Computed values

1. Ba4OP2 in Cmce, #64: DFT (PBEsol) conventional cell volume (28 atoms) 856.6 Å³